Q: What does DFT-HSE06 give for MnIn2Cl2F2 (C2/m, #12)?
A: The largest unsigned sphere-projected magnetic moment among manganese sites is 4.20 μB.

Q: What does DFT-HSE06 give for MgRuO4 (P2/c, #13)?
A: The largest unsigned sphere-projected magnetic moment among ruthenium sites is 0.91 μB and the largest unsigned sphere-projected magnetic moment among oxygen sites is 0.22 μB.

Q: What does DFT-HSE06 give for Tl2CaMnCl6 (R-3, #148)?
A: The largest unsigned sphere-projected magnetic moment among manganese sites is 4.49 μB.

Task: estimate the DFT-HSE06 result for TlSrFeCl5 (C2/c, #15).
Answer: largest unsigned sphere-projected magnetic moment among iron sites 3.52 μB

Task: estimate the DFT-HSE06 result for AuSe2O5 (C2/c).
Answer: largest unsigned sphere-projected magnetic moment among gold sites 0.49 μB

Task: estimate the DFT-HSE06 result for ZnInMoF6 (P312, #149).
Answer: largest unsigned sphere-projected magnetic moment among molybdenum sites 1.76 μB

Task: estimate the DFT-HSE06 result for YAgNiF6 (P-31c, #163).
Answer: largest unsigned sphere-projected magnetic moment among nickel sites 1.76 μB

Q: What does DFT-HSE06 give for PdCrTaO6 (P4_2nm, #102)?
A: The largest unsigned sphere-projected magnetic moment among chromium sites is 2.41 μB.

Q: What does DFT-HSE06 give for Cs2AlTe3O12 (R-3m)?
A: The largest unsigned sphere-projected magnetic moment among oxygen sites is 0.15 μB.

Q: What does DFT-HSE06 give for Ac3AgCo2O9 (Cc, #9)?
A: The largest unsigned sphere-projected magnetic moment among cobalt sites is 2.92 μB, the largest unsigned sphere-projected magnetic moment among silver sites is 0.68 μB and the largest unsigned sphere-projected magnetic moment among oxygen sites is 0.16 μB.

Task: estimate the DFT-HSE06 result for Fe(NH3)3F3 (P21/c).
Answer: largest unsigned sphere-projected magnetic moment among iron sites 4.05 μB and largest unsigned sphere-projected magnetic moment among fluorine sites 0.11 μB

Task: estimate the DFT-HSE06 result for C2H5CuO4P (P2_1/c, #14).
Answer: largest unsigned sphere-projected magnetic moment among copper sites 0.78 μB